First-principles data

Compound & Symmetry & Case & Method & Remark & Result \\
\hline
terbium tritelluride & Cmcm & - & rev-vdW-DF2 & 4f moments left out & net magnetic moment 0.00 μB/atom \\
C$_6$H$_8$AgIN$_2$ & P-1 & - & r²SCAN+rVV10 & - & electron mass (along a) 1.0 m_e; electron mass (at 5° from c) 4.3 m_e; electron mass (at 4° from the normal to the ac plane) 20 m_e \\
K$_3$HgMn$_2$Cl$_9$ & P-3m1 & - & r²SCAN+U+rVV10 & - & energy above hull 50 meV/atom; density 3.17 g/cm³; formation energy with spin-orbit coupling -1.690 eV/atom \\
Ti$_3$GaN & P4/mbm & - & r²SCAN & - & nearest neighbours (Ti–N) 2.03 Å; nearest neighbours (Ti–Ga) 2.69 Å \\
ZrPdAs & Pmmn & - & r²SCAN & - & mean Bader charge (Zr) 1.56 e; mean Bader charge (Pd) -0.56 e; mean Bader charge (As) -0.99 e \\
C$_7$H$_4$CuN$_4$O$_3$ & P-1 & - & HSE & - & calculated least direct gap 2.51 eV \\
B2 YAu & Pm-3m & - & r²SCAN+rVV10 & - & formation energy -0.90 eV/atom \\
La$_3$PdGa$_5$O$_{14}$ & P321 & - & r²SCAN & - & powder d 2.53 pm/V; largest d with pump and harmonic polarised alike 3.66 pm/V; Miller ratio 0.074 pm/V \\
Sr2CaBr6 & C2/m & -0.75% uniaxial strain along [001] & DFT-LDA & - & calculated band gap 3.86 eV \\
LaYAsS & R3m & - & r²SCAN+rVV10 & - & interband ε2 (0.5 eV) 7.6; interband ε2 (0.75 eV) 1.8; interband ε2 (1 eV) 0.78; interband ε2 (1.25 eV) 0.46; interband ε2 (1.5 eV) 0.38; interband ε2 (2 eV) 1.2 \\
Ba$_3$Au$_4$In$_4$ & Immm & - & r²SCAN & - & nearest neighbours (Au–In) 2.77 Å; nearest neighbours (Ba–Au) 3.58 Å \\
ZrTi$_2$(11-20) slab & P6/mmm & - & DFT-LDA & - & work function 4.43 eV \\
Sr$_3$Al$_2$Ge$_2$ & C2/m & - & r²SCAN & - & field gradient Vzz (Al) 0.90 ×10²¹ V/m²; field gradient's asymmetry (Al) 0.76; quadrupole coupling size (Al) 3.18 MHz; highest NQR line (Al) 0.876 MHz; field gradient Vzz (Ge) 12.5 ×10²¹ V/m²; field gradient's asymmetry (Ge) 0.15 \\
Hf$_4$ZrN$_6$ & Cmcm & - & r²SCAN & - & bulk modulus 242 GPa \\
a-Ta$_{0.58}$Pb$_{0.31}$Al$_{0.11}$O$_{1.93}$ & - & - & r²SCAN+rVV10 & a learned potential made the glass; this method failed its lab check; its conductivities tend to be low & Allen-Feldman thermal conductivity (100 K) 0.275 W/(m K); Allen-Feldman thermal conductivity (150 K) 0.367 W/(m K); Allen-Feldman thermal conductivity (200 K) 0.435 W/(m K); Allen-Feldman thermal conductivity (250 K) 0.486 W/(m K); Allen-Feldman thermal conductivity (400 K) 0.573 W/(m K); Allen-Feldman thermal conductivity (500 K) 0.601 W/(m K) \\
a-Al$_{0.46}$Si$_{0.38}$Hf$_{0.16}$O$_{1.77}$ & - & - & r²SCAN+rVV10 & a learned potential made the glass & harmonic heat capacity (500 K) 0.704 J/(g K); harmonic heat capacity (600 K) 0.743 J/(g K) \\